With rev-vdW-DF2, we obtain for Ba2SrCa (Cmm2) a unit cell volume of 423.6 Å³, a number of atoms in the cell of 8 and a volume per atom of 52.95 Å³.

Calculations on Ga₂Al₂NP₃ (P1, triclinic) with PET-MAD-S 1.6 (machine-learned potential) yield a unit cell volume (Z = 1) of 140.0 Å³.

Calculations on Ag3Te2 (P-3m1) with PET-OMAD-S (machine-learned potential) yield a unit cell volume (Z = 1) of 118.1 Å³.

Calculations on Mg₂Mn₁₂As₇ (Pm, monoclinic) with r²SCAN yield a unit cell volume of 336.8 Å³, a number of atoms in the cell of 21 and a volume per atom of 16.04 Å³.